rev-vdW-DF2 predicts that TeSe2 [R-3m] has a cell volume (hexagonal axes) of 250.8 Å³ and a number of formula units Z of 3.
DFT-r2SCAN gives Ti8Tl4CN3 [P-3m1, no. 164] a cell volume (Z = 1) of 237.6 Å³.
DFT-r2SCAN gives VSi [P2_13, no. 198] a cell volume of 104.6 Å³ and a number of formula units Z of 4.
DFT-r2SCAN predicts that BaHfSb2S6 [R3, no. 146] has a cell volume (hexagonal axes, Z = 3) of 825.9 Å³.
PET-OMat-S (machine-learned potential) predicts that Zr3SiB [Cmcm, no. 63] has a cell volume of 359.6 Å³ and a number of formula units Z of 4.
DFT-PBEsol predicts that GaAl3As4 [P-43m] has a cell volume (8 atoms) of 183.9 Å³.
DFT (LDA) gives Au a cell volume (4 atoms) of 66.59 Å³.
HSE12s predicts that Cs2SrSnTe4 [I-42m, no. 121] has a cell volume (Z = 2) of 698.2 Å³.
DFT-r2SCAN predicts that Sr6Zn2N [P2_1/c, no. 14] has a cell volume (18 atoms) of 634.0 Å³.
PBEsol+U gives Cu2InGaO4 [C2/m, no. 12] a cell volume of 198.0 Å³ and a number of atoms in the cell of 16.
DFT-HSE06 gives Hf6W3Pd2Au [Cmmm, no. 65] a cell volume of 444.2 Å³, a number of formula units Z of 2 and a volume per atom of 18.51 Å³.
LAK gives TiW2Mn [P4/nmm] a cell volume of 119.6 Å³ and a number of atoms in the cell of 8.
r²SCAN+SOC predicts that Ta2VN3 [P63/mmc] has a cell volume (12 atoms) of 120.9 Å³ and a volume per atom of 10.07 Å³.
rev-vdW-DF2 predicts that gamma′-GaSe [R-3m] has a cell volume (hexagonal axes, 12 atoms) of 300.3 Å³ and a volume per atom of 25.02 Å³.
TPSS gives In2PAs [P-4m2] a cell volume of 111.0 Å³ and a number of atoms in the cell of 4.
DFT-PBEsol predicts that Ni3Cu [C2/m, no. 12] has a cell volume of 84.56 Å³ and a number of formula units Z of 2.
PET-MAD-S 1.6 (machine-learned potential) gives HfAl [P4/mmm, no. 123] a cell volume (2 atoms) of 36.82 Å³.
DFT-PBEsol gives Fe4Co2PdNi3 [Amm2, no. 38] a cell volume (20 atoms) of 223.8 Å³.
DFT-r2SCAN predicts that La10Bi8O27 [P1] has a cell volume of 817.7 Å³ and a number of formula units Z of 1.
DFT-r2SCAN predicts that Li7CuCo8C32O32 [R3m, no. 160] has a cell volume (hexagonal axes) of 4087 Å³, a number of formula units Z of 3 and a volume per atom of 17.03 Å³.
DFT-r2SCAN gives Y5Co2Te2 [Cmcm] a cell volume (36 atoms) of 908.6 Å³.
r²SCAN+rVV10 predicts that NaCrTe2 [Fd-3m, no. 227] has a cell volume of 1631 Å³ and a number of formula units Z of 16.
DFT-HSE06 predicts that V2GeO [R3m, no. 160] (remark: doubtful: the cell isn't fully relaxed) has a cell volume (hexagonal axes, 12 atoms) of 133.9 Å³.
DFT (LDA) gives CdPbSSe [R3m] a cell volume (hexagonal axes) of 712.5 Å³ and a number of formula units Z of 6.
DFT (LDA) gives In3Ga3SeS2Te3 [P1, no. 1] a cell volume (Z = 1) of 315.1 Å³ and a volume per atom of 26.26 Å³.
DFT (LDA) predicts that Te5Se [P1] has a cell volume (Z = 1) of 177.6 Å³ and a volume per atom of 29.60 Å³.
DFT-PBEsol predicts that MoNb2TaC4 [Pmmm, no. 47] has a cell volume (Z = 1) of 86.23 Å³.
DFT-PBEsol gives Cs3CuS [P6_3/mmc, no. 194] a cell volume (Z = 2) of 506.3 Å³ and a volume per atom of 50.63 Å³.
DFT-PBE predicts that GaNbTe2 [P-3m1, no. 164] has a cell volume (4 atoms) of 100.8 Å³.
DFT-r2SCAN gives PmCuMgSe3 [P2_1/m, no. 11] a cell volume (Z = 2) of 266.0 Å³.
DFT-PBE gives RuNi2Pb [Fm-3m, no. 225] a cell volume (Z = 4) of 233.0 Å³ and a volume per atom of 14.56 Å³.
DFT-PBEsol gives HfSnS4 [Imma, no. 74] a cell volume of 546.7 Å³ and a number of formula units Z of 4.